r2SCAN run on Sr2Mn2SbAs3 in Imm2 finished: M_tot = 0.00 μB per formula unit
HSEsol run on Sr3Ti2RuO9 in P-3m1 finished: total spin moment per formula unit = 2.00 μB
r2SCAN+rVV10 run on C₁₂H₄₀As₂Mn₃N₈S₈ in P1̄, triclinic finished: total spin moment = 0.00 μB per formula unit
r2SCAN run on orthorhombic ErMnO₃ finished: total magnetic moment = 6.93 μB/formula unit